{"formula": "CdGa2SiP4", "sg": "P-42m", "xc": "r²SCAN", "heat of formation [eV atom⁻¹]": -0.34}
{"formula": "Sr3Al2N4", "sg": "Pnna", "xc": "HSE", "ε∞": 4.78, "refractive index": 2.19, "n_max − n_min": 0.023, "optical reflectivity at photon energies below Eg": 0.139, "electronic contribution to the polarizability [Å³ per formula unit]": 18.8}
{"formula": "MnGaAlO4", "sg": "Cmcm", "xc": "r2SCAN+U", "magnitude of the Ga quadrupole coupling constant [MHz]": 31.4, "highest NQR transition frequency for Ga [MHz]": 16.8, "aluminum electric field gradient (Vzz) [×10²¹ V/m²]": 1.90, "η of the EFG at Al": 0.54, "magnitude of the Al quadrupole coupling constant [MHz]": 6.73, "highest NQR transition frequency for Al [MHz]": 1.92}
{"formula": "Pd7Al3", "sg": "C2/m", "xc": "r²SCAN", "imaginary part of the interband dielectric function at 3 eV": 10, "imaginary part of the interband dielectric function at 5 eV": 5.3}